{"compound": "In0.625Ga0.375P/In0.125Ga0.875As on In0.125Ga0.875As(001)", "method": "HSE06 + spin-orbit coupling", "conduction band offset of the second layer with respect to the first layer [eV]": -0.212, "valence band offset of the first layer with respect to the second layer [eV]": -0.455, "calculated Eg(first layer) [eV]": 1.72, "calculated Eg(second layer) [eV]": 1.05}
{"compound": "YScO3/SrTiO3 on KTaO3(001)", "method": "a dielectric-dependent hybrid + spin-orbit coupling", "valence band offset of the first layer with respect to the second layer [eV]": -0.268, "calculated Eg(first layer) [eV]": 6.53, "calculated Eg(second layer) [eV]": 3.37}
{"compound": "cubic SrCaMgGa", "space_group": "No. 216", "method": "DFT-LDA", "formation energy [eV/atom]": -0.25}
{"compound": "zinc-blende ZnTe", "system": "V_Zn-V_Zn", "method": "hybrid DFT (HSE06)", "remark": "the host may rearrange around v_Zn–v_Zn(0); v_Zn–v_Zn can rearrange into a lower defect", "metastable (0/1-) charge transition level above the VBM [eV]": 0.68, "metastable (0/1-) charge transition level below the CBM [eV]": 1.56}
{"compound": "tetragonal TiNiIrZn", "space_group": "No. 119", "method": "PBEsol + spin-orbit coupling", "electron-phonon resistivity at 300 K [micro-ohm cm]": 13.0}
{"compound": "D023-ZrGa3", "space_group": "No. 139", "method": "DFT (r2SCAN)", "wavenumber shift per unit pressure of the highest-lying mode [cm-1/GPa]": 3.8, "mode Grüneisen parameter γ(ω_max)": 1.68, "lowest Grüneisen parameter among modes from 50 cm-1 upward": 1.5, "modulus of volume elasticity [GPa]": 108}
{"compound": "cubic SrIrF6", "space_group": "No. 225", "method": "DFT (r2SCAN)", "average QTAIM atomic volume of Sr [Å^3]": 17.8, "average QTAIM atomic volume of Ir [Å^3]": 12.2, "average QTAIM atomic volume of F [Å^3]": 16.8}
{"compound": "orthorhombic YCoIr4", "space_group": "No. 65", "system": "under an applied pressure of 2.5 GPa", "method": "DFT (r2SCAN)", "V/N [Å^3/atom]": 16.2}
{"compound": "LaSc2Zn", "space_group": "P4mm", "method": "PET-OMat-S (machine-learned potential)", "lowest optical phonon frequency at Γ (imaginary shown as negative) [cm-1]": 85.95}
{"compound": "tetragonal Nb4FeCo", "space_group": "No. 97", "method": "DFT (r2SCAN)", "Vzz(Co) [×10²¹ V/m²]": 1.41, "ηQ(Co)": 0.00, "Co quadrupolar coupling constant CQ (absolute value) [MHz]": 14.3, "highest Co NQR frequency [MHz]": 3.06}
{"compound": "hexagonal Sc2In", "space_group": "No. 194", "method": "DFT (r2SCAN)", "Sc 3d electron count per atom (filled states)": 1.8, "occupied Sc 3d band center relative to the Fermi level [eV]": -1.21, "In 5s electron count per atom (filled states)": 1.2, "occupied In 5s band center relative to the Fermi level [eV]": -5.87, "In 5p electron count per atom (filled states)": 2.9, "occupied In 5p band center relative to the Fermi level [eV]": -1.87}
{"compound": "cubic SrTiO3", "space_group": "Pm-3m", "system": "(110) surface, another cut", "method": "DFT (r2SCAN)", "remark": "may be polar", "surface formation energy [J/m²]": 3.70}